Within r2SCAN meta-GGA, La5Zr3N8 (lanthanum zirconium nitride) (R-3m) is found to have a volume of the unit cell (hexagonal axes, Z = 3) of 746.9 Å³ and a volume per atom of 15.56 Å³.
TaAl2O4 (tantalum aluminum oxide) (Imma) was studied in r2SCAN meta-GGA, where its unit cell volume equals 284.5 Å³ and its number of formula units Z equals 4.
W4Mo3Cr intermetallic (P4/mmm) was studied in r2SCAN meta-GGA, where its conventional cell volume (Z = 1) equals 122.2 Å³.
Within DFT (PBEsol), Ga2PN (P-4m2) is found to have a unit cell volume of 61.49 Å³, a number of atoms in the cell of 4 and a volume per atom of 15.37 Å³.
LiPt7 (Fm-3m) was studied in DFT (PBEsol), where its volume of the conventional unit cell (Z = 4) equals 465.8 Å³ and its volume per atom equals 14.56 Å³.
antiperovskite InSc3N was studied in DFT (PBEsol), where its unit-cell volume equals 86.33 Å³, its number of formula units Z equals 1 and its volume per atom equals 17.27 Å³.
CsEuSe2O8 (R-3) was studied in r2SCAN meta-GGA, where its cell volume (hexagonal axes) equals 670.7 Å³ and its number of atoms in the cell equals 36.
Si2O3ClF (P1) was studied in r2SCAN+rVV10, where its conventional cell volume (Z = 1) equals 129.8 Å³.
Within HSE06 hybrid DFT, Cu2HgSiSTeSe2 (Cm) is found to have a conventional cell volume of 370.3 Å³ and a number of atoms in the cell of 16.
Within SevenNet-0 (machine-learned potential), ZrSr2O2Se2 (I4/mmm) is found to have a volume of the unit cell of 292.7 Å³ and a number of atoms in the cell of 14.
Al4BP5 (R3m) was studied in DFT-LDA, where its conventional cell volume (hexagonal axes) equals 554.6 Å³ and its number of formula units Z equals 3.
Within SevenNet-0 (machine-learned potential), NaRb2TlCl6 (sodium rubidium thallium chloride) (R-3) is found to have a volume of the conventional unit cell (hexagonal axes) of 931.8 Å³, a number of atoms in the cell of 30 and a volume per atom of 31.06 Å³.
MgZn5S6 (P3m1) was studied in DFT (PBEsol), where its cell volume (12 atoms) equals 236.5 Å³.
Within MACE-MPA-0 (machine-learned potential), Sc4InN5 (I4/m) is found to have a unit cell volume of 234.0 Å³ and a number of formula units Z of 2.
Within r2SCAN meta-GGA, TbCoC2 (terbium cobalt carbide) (Amm2) is found to have a cell volume V of 96.00 Å³ and a number of atoms in the cell of 8.
NdBO3 (P-1) was studied in PBE0, where its unit cell volume (Z = 4) equals 248.4 Å³.
Within DFT (PBEsol), D022 Al3Nb is found to have a unit cell volume (Z = 2) of 125.0 Å³.
Within optB88-vdW, SbNbAs2Cl2 (P-6m2) is found to have a unit-cell volume of 135.6 Å³ and a number of atoms in the cell of 6.
Within TM, SiGe (P63mc) is found to have a unit cell volume of 167.2 Å³ and a number of formula units Z of 4.
antiperovskite GaMn3C was studied in r2SCAN+rVV10 (remark: doubtful), where its volume of the unit cell equals 62.16 Å³ and its number of atoms in the cell equals 5.
Within r2SCAN meta-GGA, RhAg3Cl2F6 (C2/m) is found to have a unit cell volume (24 atoms) of 389.5 Å³.
Cu13CrGe3S16 (P-43n) was studied in r2SCAN meta-GGA, where its volume of the unit cell equals 1159 Å³ and its number of atoms in the cell equals 66.
Within r2SCAN meta-GGA, L12 PdFe3 is found to have a unit cell volume (Z = 1) of 52.05 Å³.
RbNbF3 (rubidium niobium fluoride) (Pm-3m) was studied in DFT (PBE), where its unit cell volume (5 atoms) equals 82.66 Å³.
Within PET-MAD-S 1.6 (machine-learned potential), LiAgF2 (lithium silver fluoride) (Cm) is found to have a unit cell volume (24 atoms) of 278.4 Å³.
Within r2SCAN meta-GGA, W2Si3C5 (Imm2) is found to have a volume of the conventional unit cell (Z = 2) of 230.5 Å³ and a volume per atom of 11.53 Å³.
Sr2OBr2 (Ibam) was studied in r2SCAN meta-GGA, where its unit-cell volume (Z = 4) equals 550.6 Å³.
Hg2Mo2O7 (mercury molybdenum oxide) (P-1) was studied in r2SCAN meta-GGA, where its cell volume V equals 332.4 Å³, its number of formula units Z equals 2 and its volume per atom equals 15.11 Å³.
Within MACE-MPA-0 (machine-learned potential), Cu2ScLuO2Te2 (P4mm) is found to have a unit cell volume of 142.2 Å³ and a number of atoms in the cell of 8.
Fe5CoRh2 intermetallic (I4/mmm) was studied in r2SCAN meta-GGA, where its volume of the unit cell (16 atoms) equals 200.9 Å³.
RbBeAs (rubidium beryllium arsenide) (P-6m2) was studied in MACE-MPA-0 (machine-learned potential), where its volume of the conventional unit cell equals 75.42 Å³ and its number of atoms in the cell equals 3.
Within r2SCAN meta-GGA, KCs2SbF6 (Fm-3m) is found to have a unit cell volume (40 atoms) of 853.6 Å³.